Cd<sub>3</sub>MnI<sub>8</sub> (space group R-3m) was studied in r²SCAN+U+rVV10, where its magnetic transition temperature (MFA) equals 3.1 K and its T<sub>CW</sub> equals -8.9 K.

Within r2SCAN, a (131)-oriented surface of Mg<sub>2</sub>TaN<sub>3</sub> (space group C2/m) (outermost layer Mg<sub>2</sub>TaN<sub>3</sub>, subsurface Mg<sub>2</sub>TaN<sub>3</sub>) is found to have a Δz of surface Mg (positive away from the slab center) of 0.02 Å and a Δz of surface Ta (positive away from the slab center) of -0.13 Å.

A H interstitial defect in BaAu<sub>2</sub>SnS<sub>4</sub> (space group C222<sub>1</sub>) (Δμ at the growth limit of lowest defect ΔH<sub>f</sub>) was studied in r²SCAN+rVV10 with HSE06 band edges, where its defect formation energy with E<sub>F</sub> halfway between the VBM and CBM equals 1.69 eV.

Within r2SCAN, KCoAu<sub>3</sub>(CN)<sub>6</sub> (space group P312) is found to have a magnetization of 0.11 T.

Within PBEsol + spin-orbit coupling, CrB-type HfAl (space group Cmcm) is found to have a resistivity ρ at 300 K of 29.0 μΩ-cm.

AlGa<sub>3</sub>GeO<sub>8</sub> (space group Cm) was studied in PBEsol, where its bulk modulus equals 165 GPa.

Within LDA, Ca<sub>2</sub>ScBiO<sub>6</sub> (space group Fm-3m) is found to have a ΔE<sub>f</sub> of -2.58 eV atom⁻¹.

Within r2SCAN, Fe3CoAl6 (space group P4/mmm) (remark: the magnetic order is undecided) is found to have a largest atomic magnetic moment of 2.05 Bohr magnetons, a magnetization of 0.10 T, an abs((N_↑ − N_↓)/(N_↑ + N_↓)) at E<sub>F</sub> of 55 % and a magnetic energy difference ΔE = E<sub>other</sub> − E<sub>FM</sub> (lowest-energy other order) of -3 meV per magnetic atom.

HfMo4 (space group C2/m) was studied in r2SCAN, where its average partial charge on hafnium by Bader partitioning equals 1.03 e and its average partial charge on molybdenum by Bader partitioning equals -0.26 e.

Within r²SCAN + spin-orbit coupling, electrons in PdSe2O5 (space group C2/c) (remark: The undoped crystal's own electrons and holes change the coefficient by 10 μV/K or more up to 10¹⁸ per cm³ at 900 K, and the second set's often at heavier doping and lower temperature too. Those values hang on the gap, and on giving electrons and holes the same relaxation time. r2SCAN usually makes a gap too narrow. HSE06 gives these bands a gap of 2.84 eV) is found to have a Seebeck coefficient α for a doping density of 1e+18/cm³ at 600 K of -718 uV/K, a Seebeck coefficient α for a doping density of 1e+19/cm³ at 600 K of -520 uV/K, a Seebeck coefficient α for a doping density of 1e+20/cm³ at 600 K of -322 uV/K and a Seebeck coefficient α for a doping density of 1e+21/cm³ at 600 K of -125 uV/K.

Within LDA, BeCd<sub>3</sub>TeSe<sub>3</sub> (space group R3m) is found to have a ΔE<sub>f</sub> of -0.51 eV atom⁻¹.

TlCrMoF<sub>6</sub> (space group C2/c) was studied in HSE06, where its computed band-gap energy equals 3.81 eV.

Within PBEsol+DMFT at 600 K with a fixed double counting, V<sub>3</sub>Co<sub>2</sub>Ru<sub>6</sub>Zn (space group P-3m1) (double counting: fixed, bands: pbesol, kelvin: 600) is found to have a smaller of the magnetic-ion shares of the valence and conduction band edge states in DMFT, taken as 0 when no gap exists or a wide band sets it of 0.00 %.

Within r2SCAN, Ti5VAu2 (space group P-4m2) is found to have a N(E<sub>F</sub>) including spin-orbit coupling of 0.66 per eV per atom.

GaAl<sub>3</sub>P<sub>2</sub>As<sub>2</sub> (space group Pmm2) (at 3 GPa) was studied in r2SCAN, where its frequency of the lowest Γ-point optical mode (negative values denote imaginary frequencies) equals 87.67 cm-1, its average lattice thermal conductivity at 300 K equals 43.79 W/mK and its directionally averaged lattice thermal conductivity at 300 K without isotope scattering equals 44.30 W/mK.

CsRbBrI (space group P4/mmm) was studied in SevenNet-0 (machine-learned potential), where its G<sub>H</sub> equals 2.77 GPa, its E<sub>Hill</sub> equals 7.68 GPa, its c<sub>11</sub> equals 15.29 GPa, its c<sub>12</sub> equals 14.01 GPa, its c<sub>13</sub> equals 4.52 GPa and its c<sub>33</sub> equals 25.52 GPa.

Li<sub>2</sub>Hg(HF<sub>2</sub>)F<sub>4</sub> (space group C2/m) was studied in r²SCAN shifted to the HSE06 gap, where its computed absorption onset relative to the band gap equals 0.04 eV, its photon energy at which the direct absorption coefficient reaches 10 μm⁻¹ equals 2.31 eV, its direct-transition absorption coefficient α(589 nm) equals 0.00 per μm and its limiting efficiency of a 0.5-micrometre-thick solar cell based on the direct absorption spectrum equals 8.9 %.

Ga2Al6N6AsP (space group Cm) (+1% uniaxial strain along [100]) was studied in SOGGA, where its volume per atom equals 12.9 Å3/atom.

Y3Au2Ga (space group P4/mmm) was studied in PET-MAD-S 1.6 (machine-learned potential), where its ΔE<sub>f</sub> equals -0.83 eV atom⁻¹.

Within r2SCAN, YAuGa (space group C2/m) is found to have a wavelength of the reflectance dip of 400 nm and a reflectance R(λ<sub>dip</sub>) of 38 %.

Within r²SCAN + spin-orbit coupling, Rh2VAl (space group I4/mmm) is found to have an anisotropy constant K of 0.33 MJ/m³, a magnetocrystalline anisotropy energy of 0.11 meV per magnetic atom, an anisotropy field of 3.7 T, a magnetic hardness parameter κ of 2.87, a theoretical (BH)_max of 10 kJ/m³ and a spin magnetization μ₀M of 0.22 T.

Within r²SCAN + spin-orbit coupling, electrons in the conduction band of ordered Ge<sub>0.25</sub>Si<sub>0.75</sub>O<sub>2</sub> (space group P3<sub>2</sub>21) is found to have a maximum power factor per unit relaxation time (PF/τ) at 300 K of 3.0 ×10¹⁰ W/(m K² s), a maximum power factor per unit relaxation time (PF/τ) at 600 K of 8.3 ×10¹⁰ W/(m K² s) and a maximum power factor per unit relaxation time (PF/τ) at 900 K of 14 ×10¹⁰ W/(m K² s).

Within vdW-DF2, Ag<sub>2</sub>NiGeS<sub>4</sub> (space group I-4) is found to have an electronic density of states near the Fermi level (within about 0.2 eV) of 0.491 states/eV per atom, a spin polarisation near the Fermi level of -80.66 % and a largest on-site spin moment of 1.144 Bohr magnetons.

Li<sub>2</sub>CaLuMgAlN<sub>4</sub> (space group P2<sub>1</sub>/c) was studied in r²SCAN+U ΔSCF, scaled to measurement, where its predicted lowest Ce³⁺ 4f → 5d excitation energy equals 1.72 eV.